First-principles data

Formula; Space group; Theory; Result
Ti2Ag; I4/mmm; PET-OMAD-S (machine-learned potential); volume of the unit cell (6 atoms) 99.15 Å³
Sr5Sn3; I4/mcm; PBE; volume of the unit cell (Z = 4) 1225 Å³